Computed values

We ran r2SCAN on tetragonal CNiRu2Sc [P4/mmm, tetragonal] and found that its formation enthalpy is -0.32 eV atom⁻¹.

When trigonal F6Mg2Sr [P-31m, trigonal] (at 600 K) is calculated with r2SCAN, the lattice contribution to the thermal conductivity is 2.8 W/mK, the phonon thermal conductivity of the isotopically pure crystal is 2.8 W/mK, the lattice thermal conductivity including grain-boundary scattering (100 nm grains) is 2.4 W/mK, the thermal diffusivity due to phonons is 0.96 mm²/s, the C_V/V is 2.90 MJ/(m³ K) and the C_v-weighted anharmonic phonon linewidth as % of frequency is 5.5.

When Sn4TiS4Se6 [P3m1] (at 2 GPa) is calculated with HSE06+D3(BJ), the calculated minimum vertical band gap is 0.958 eV.

We ran HSE06 on FrAl5S8 [C2/m] and found that its calculated minimum direct energy gap is 3.34 eV, its calculated E_g^SOC is 2.84 eV and its calculated minimum direct band gap with spin-orbit coupling is 3.34 eV.

We ran r2SCAN on trigonal CuLiMn5Te8 [P3m1, trigonal] and found that its shear modulus is 13 GPa and its tensile modulus is 35 GPa.

We ran r2SCAN on cubic Al16Ir7Sc6 [Fm-3m, cubic] and found that its calculated E_g^SOC is 0.00 eV.

We ran r2SCAN with HSE06 band edges on an yttrium antisite on the lutetium site (Y_Lu) in monoclinic LuO6Y3 [C2, monoclinic] (site 2a at 0 0 0, in the growth that favours it most) (remark: further charges may be stable) and found that its defect formation energy ΔH_D,q (q = 0, E_F = E_V) is -0.09 eV.

We ran r2SCAN with HSE06 band edges on oxygen-site fluorine (F_O) in brannerite-type zinc metavanadate (site 4i at 0.35 0 0.89, in the growth that favours it most) and found that its E_form (E_F at midgap) is -0.16 eV.

When RbKPuF6 [P-31c] is calculated with r2SCAN+U, the absolute value of the nuclear quadrupole coupling constant of potassium is 2.56 MHz, the K NQR frequency ν_NQR (highest line) is 1.30 MHz, the zz component of the F electric-field-gradient tensor in its principal axis system is 3.66 ×10²¹ V/m² and the electric field gradient asymmetry η at the fluorine nucleus is 0.12.

When Sr4SbBiO [I4mm] is calculated with LDA (remark: doubtful: it includes the strain energy of another functional's geometry), the formation enthalpy is -1.69 eV atom⁻¹.

When tetragonal La2SSb2Te [P4mm, tetragonal] is calculated with r2SCAN+rVV10, the bare Drude plasma energy is 4.35 eV, the minimum unscreened plasma energy over polarizations is 0.35 eV, the energy of the lowest-lying plasmon is 15.09 eV, the solar-weighted absorptance of an optically thick sample is 51 %, the luminous transmittance T_lum for a 10 nm thin film is 59 % and the width of the photon-energy range with hyperbolic dispersion is 0.63 eV.

When α-cobalt sulfate is calculated with r2SCAN+U, the maximum sphere-projected spin moment is 2.62 μB and the energy difference E_non-AM − E_AM between the most stable non-altermagnetic and altermagnetic orders is -1.1 meV per magnetic atom. In the lab, it shows an ordered moment of 3.3 μB (α, for Co, 4.2 K).

When rhombohedral Br6PbSn2 [R-3m, rhombohedral] is calculated with r2SCAN+rVV10, the electron density-of-states effective mass is 0.64 m0, the effective density of states for electrons at T = 300 K is 1.3e+19 per cm³, the gap to the next-higher conduction band is 0.11 eV, the hole effective mass m_h* is 1.8 m0, the valence band DOS mass is 3.2 m0 and the valence band effective density of states N_v at 300 K is 1.5e+20 per cm³.

We ran r2SCAN+rVV10, from the Fermi surface on monoclinic Se2Te2Y3 [C2/m, monoclinic] and found that its direction-averaged plasma frequency is 3.10 eV.

When triclinic C4H17N8O4PS2 [P-1, triclinic] is calculated with r2SCAN+rVV10, the formation enthalpy is -0.54 eV atom⁻¹.

When orthorhombic Au2Os2Th5 [Cmce, orthorhombic] is calculated with r2SCAN, the formation enthalpy is -0.52 eV atom⁻¹.